DFT results

[rSCAN] Ru2Ge (P-62m): unit-cell volume = 128.3 Å³, number of formula units Z = 3
[DFT (r2SCAN)] Cu4SnN4 (P-43m): volume of the conventional unit cell = 107.2 Å³, number of formula units Z = 1
[DFT (r2SCAN)] NaAlSi (P4/nmm): unit-cell volume = 123.7 Å³, number of atoms in the cell = 6
[DFT (r2SCAN)] Ca3CuAl3Si2 (P-62m): unit-cell volume = 178.7 Å³, number of formula units Z = 1, volume per atom = 19.86 Å³
[MACE-MPA-0 (machine-learned potential)] LiInSe2 (R-3m): cell volume V (hexagonal axes) = 262.5 Å³, number of atoms in the cell = 12, volume per atom = 21.88 Å³
[DFT (r2SCAN)] SrCaInN (Cmcm): cell volume (Z = 4) = 390.5 Å³
[DFT-PBEsol] Ag2PbHfS4 (C2/m): unit cell volume = 352.3 Å³, number of atoms in the cell = 16, volume per atom = 22.02 Å³
[DFT (r2SCAN)] SrGe(PO4)2 (C2/c): unit cell volume (Z = 4) = 589.0 Å³, volume per atom = 12.27 Å³
[DFT-PBEsol] SbNbO4 (Cmmm): unit-cell volume = 159.7 Å³, number of atoms in the cell = 12
[DFT (r2SCAN)] Ba2CrSbO6 (Fm-3m): unit-cell volume = 524.1 Å³, number of atoms in the cell = 40
[DFT-PBEsol] B3P2As (P3m1): volume of the unit cell = 73.43 Å³, number of formula units Z = 1, volume per atom = 12.24 Å³
[DFT (r2SCAN)] Ti3Nb3Al2C4 (P-3m1): unit cell volume (12 atoms) = 157.1 Å³, volume per atom = 13.09 Å³
[hybrid DFT (HSE06)] Rb4MgP2 (R-3m): volume of the conventional unit cell (hexagonal axes, 21 atoms) = 866.4 Å³
[hybrid DFT (HSE06)] Co2RhNi3Cd6 (Immm) (remark: doubtful): cell volume = 382.9 Å³, number of formula units Z = 2
[DFT (LDA)] YAgS2 (P-3m1): unit cell volume (Z = 1) = 78.91 Å³, volume per atom = 19.73 Å³
[DFT-PBEsol] CrNi6Pb (P4/mmm): unit-cell volume (8 atoms) = 95.17 Å³